Calculations on CsBi2 in Fd-3m, cubic with r²SCAN+D4 yield a cell volume V of 925.3 Å³ and a number of atoms in the cell of 24.
With HISS, we obtain for NbWRuC3 in Amm2 a cell volume V of 122.2 Å³ and a number of formula units Z of 2.
Calculations on LaPtAuSi2 in P4/nmm, tetragonal with r2SCAN yield a volume of the unit cell (10 atoms) of 189.1 Å³ and a volume per atom of 18.91 Å³.
Calculations on Ag3SnSe4 in Fmm2, orthorhombic with r2SCAN yield a cell volume of 870.1 Å³, a number of formula units Z of 4 and a volume per atom of 27.19 Å³.